First-principles data

cubic LaRu2 (110) deposited on cubic gallium antimonide (110)
functional: r2SCAN+rVV10
shortest distance across: 2.35 Å
interface dipole: -0.713 eV

Ba4Au2In (Cmmm, No. 65)
functional: r²SCAN
states at the Fermi level: 0.89 per eV per atom

Tl2NpBr8 (C2/m, No. 12)
functional: r2SCAN+rVV10
volume: 34.4 Å³/atom

La4NTeSe2 (Cmcm, No. 63)
functional: r2SCAN+rVV10
energy of formation: -1.94 eV/atom

CsYCdTe3 (Cmcm), at 300 K
functional: r2SCAN+rVV10
median free path (heat carriers): 13 nm
median speed (heat carriers): 1.3 km/s
median lifetime (heat carriers): 11 ps

Ti2ScN (P63/mmc, No. 194), cell parameters taken from Zr2ScN
functional: rMS-RPBEl
spin polarisation near the Fermi level: 11.24 %
largest spin moment on one atom: 0.472 μB

BaGa2Si2O8 (C2/c, No. 15), substitutional nitrogen impurity at the oxygen site, at (0.14, 0.12, 0.73), Wyckoff 8f, defect E_form minimized over allowed chemical potentials
functional: r2SCAN with HSE06 band edges
formation energy with Fermi level in mid gap: 2.62 eV

FeRh4Cu (P4/mmm, No. 123)
functional: r²SCAN
bulk modulus: 231 GPa

AgZr4Se8 (R-3m, No. 166)
functional: r2SCAN+rVV10
reflectance (450 nm): 27 %
reflectance (550 nm): 39 %
reflectance (633 nm): 40 %
reflectance (650 nm): 39 %

AuZn2Sn (P4/mmm)
functional: r²SCAN
volume: 18.7 Å³/atom

Mn2RuGe (F-43m, No. 216)
functional: r²SCAN
nearest neighbours (Mn–Ge): 2.60 Å
nearest neighbours (Mn–Ru): 2.60 Å

La3Au2N (Cmcm)
functional: r²SCAN
wavelength (dip in reflectance): 450 nm
reflectance (dip in reflectance): 23 %

Ti4V2C3 (P31m, No. 157)
functional: HISS
volume: 11.9 Å³/atom

MnAu2 (I4/mmm, No. 139)
functional: HISS
lowest optical phonon at the zone centre (negative if imaginary): 97.58 cm⁻¹

Rh5Ir6Zn (Immm)
functional: r²SCAN
plasma frequency: 4.28 eV
rms Fermi velocity: 3.00 ×10⁵ m/s
resistivity times mean free path: 8.99 ×10⁻¹⁶ Ω m²
lowest plasma frequency: 3.56 eV
highest plasma frequency: 4.68 eV
resistivity times mean free path along best axis: 7.64 ×10⁻¹⁶ Ω m²

Li4Tb3BiS8 (R-3m)
functional: r²SCAN
volume: 20.9 Å³/atom

Sc2Si4O11 (P-1, No. 2)
functional: HSE06+D3(BJ)
lowest optical phonon at the zone centre (negative if imaginary): -137.6 cm⁻¹

Pb4Br4ICl3 (Cm, No. 8)
functional: HSE06
remark: doubtful: it includes the strain energy of another functional's geometry
energy of formation: -1.06 eV/atom

Zr3N (100) (Cmme, No. 67), Zr3N-terminated, with Zr3N beneath
functional: r²SCAN
tensile surface stress averaged over directions: 2.5 N/m

aluminium selenide (Al2Se3) (Cc, No. 9), aluminum interstitial
functional: r2SCAN+rVV10 with HSE06 band edges
emission width at 300 K (electron capture at charge +3): 0.38 eV

Ca2CoNpO6 (P21/c, No. 14)
functional: r2SCAN+U
energy of formation: -2.86 eV/atom

La5Cu6 (Cmmm, No. 65)
functional: r²SCAN
bulk modulus: 50 GPa

Ba2SrSn6 (P-31m, No. 162)
functional: r²SCAN
volume: 35.0 Å³/atom

Ba2RhPaO6 (Fm-3m, No. 225)
functional: r²SCAN
energy of formation: -2.94 eV/atom

Mg2PdIn (P4/mmm)
functional: r²SCAN
resistivity rise at 300 K: 0.35 % per K
resistivity at 77 K: 1.2 μΩ cm
resistivity of 8nm wire along best of three axes at 300 K: 15 μΩ cm
current weighted mean free path at 300 K: 21 nm
Drude lifetime at 300 K: 16 fs
electronic thermal conductivity by Wiedemann Franz at 300 K: 120 W/(m K)

Fe2O(SO4)2·8H2O (P-1, No. 2)
functional: r2SCAN+U+rVV10
density: 2.14 g/cm³
energy above competing phases: 24 meV/atom
measured: Fe2(SO4)2O(H2O)8 (hohmannite, P-1): density 2.25 g/cm³ (X-ray density from cell)

CdZnSe2 (I-42d), holes
functional: HSE06 + SOC
Seebeck coefficient at 300 K (doping 1e+18 per cm³): 497 μV/K
Seebeck coefficient at 300 K (doping 1e+19 per cm³): 303 μV/K
Seebeck coefficient at 300 K (doping 1e+20 per cm³): 131 μV/K
Seebeck coefficient at 300 K (doping 1e+21 per cm³): 44 μV/K

Zr2CoNi6 (C2/m, No. 12)
functional: r2SCAN + SOC
spin magnetisation: 0.23 T

SnGeTiO6 (P312), on the lattice of SnGeSiO6
functional: GW (G0W0@PBEsol)
calculated smallest direct gap: 5.270 eV

AuTeCl7 (P-1, No. 2)
functional: r2SCAN+rVV10
electron mass (along a): 0.59 m_e
electron mass (along [01−1]): 4.0 m_e

ScAl7N8 (Cm), interstitial Al, in the growth that favours it most
functional: r2SCAN with HSE06 band edges
formation energy with Fermi level at valence band top (charge +1): 3.47 eV
formation energy with Fermi level at valence band top (charge 0): 7.81 eV
formation energy with Fermi level at valence band top (charge -2): 17.90 eV
formation energy with Fermi level at valence band top (charge -3): 23.73 eV

Ca2GeS3 (Immm, No. 71)
functional: r²SCAN
mean Bader basin volume (Ca): 13.1 Å³
mean Bader basin volume (Ge): 17.8 Å³
mean Bader basin volume (S): 29.8 Å³